- Hf2Zr2N3 [C2/m], (201) surface: PBEsol work function 3.48 eV
- Zr2W3Re [R-3m], (10-11) surface: r2SCAN work function 2.96 eV